Calculated properties

At the r²SCAN level, cubic ZrCuF₆ shows a unit cell volume of 519.4 Å³ and a number of formula units Z of 4. According to PBE, intermetallic Ta₂OsIr (I4/mmm) has a unit cell volume of 129.8 Å³ and a number of atoms in the cell of 8. At the PBE+U level, Ru₈Gd₃B₂C₄ (Fmmm) shows a unit cell volume (Z = 4) of 905.8 Å³. At the PBEsol level, Ta3PtSi4 (Pm) shows a unit cell volume of 120.6 Å³, a number of atoms in the cell of 8 and a volume per atom of 15.07 Å³. At the PBEsol level, intermetallic RhIn₃ (Pm3̄m) shows a unit cell volume of 77.64 Å³, a number of formula units Z of 1 and a volume per atom of 19.41 Å³. At the MACE-MPA-0 (machine-learned potential) level, the cobalt iridium germanide CoIr₂Ge₄ (C2/m) shows a unit cell volume of 220.5 Å³ and a number of atoms in the cell of 14. According to r²SCAN+D4, Pt2Cu3Bi2Sb4 (P-3m1) has a unit cell volume of 237.4 Å³, a number of atoms in the cell of 11 and a volume per atom of 21.58 Å³. According to r²SCAN, the rhodium molybdenum oxide Rh₂MoO₆ (P4₂/mnm) has a unit cell volume (18 atoms) of 192.8 Å³. At the r²SCAN level, the cesium thallium iridium chloride Cs₂TlIrCl₆ (Fm3̄m) shows a unit cell volume of 1229 Å³ and a number of formula units Z of 4. According to LDA, Al₄N₃P (P3m1) has a unit cell volume (Z = 1) of 97.99 Å³ and a volume per atom of 12.25 Å³. According to r²SCAN+rVV10, Ba2LaPt2 (P-3m1) has a unit cell volume of 184.4 Å³ and a number of formula units Z of 1. According to r²SCAN, Cu (Fm-3m) has a unit cell volume (4 atoms) of 45.64 Å³. At the r²SCAN level, bcc Be shows a unit cell volume (2 atoms) of 15.62 Å³. According to PBE, Tl (P63/mmc) has a unit cell volume of 62.88 Å³, a number of atoms in the cell of 2 and a volume per atom of 31.44 Å³. According to optB88-vdW, NbN (P63mc) has a unit cell volume (Z = 2) of 53.22 Å³ and a volume per atom of 13.30 Å³. At the r²SCAN level, RaSc2F8 (C2/m) shows a unit cell volume of 279.6 Å³ and a number of formula units Z of 2. According to N12, intermetallic Rh₄PtAl₅ (P4/mmm) has a unit cell volume of 133.9 Å³ and a number of formula units Z of 1. According to PBE+U, the silver manganese vanadium oxide AgMn₆VO₁₂ (R3̄) has a unit cell volume (hexagonal axes) of 637.8 Å³ and a number of atoms in the cell of 60. At the PBE level, the tin germanide SnGe (P6₃mc) shows a unit cell volume (4 atoms) of 119.8 Å³. According to optPBE-vdW, Sn₄NbTa₃Zr₂Hf₂ (C2) has a unit cell volume of 512.8 Å³ and a number of formula units Z of 2. At the r²SCAN+rVV10 level, the barium mercury iodide BaHg₂I₂ (P3̄m1) shows a unit cell volume of 226.8 Å³ and a number of formula units Z of 1. At the PBEsol level, the francium platinum hydride Fr₂PtH₂ (I4/mmm) shows a unit cell volume (10 atoms) of 259.2 Å³. According to r²SCAN, intermetallic HfPd₂Pt₅ (Fmmm) has a unit cell volume of 499.8 Å³ and a number of formula units Z of 4. According to r²SCAN+rVV10, PtCs₂I₂Cl₄ (I4/mmm) has a unit cell volume (Z = 2) of 574.9 Å³.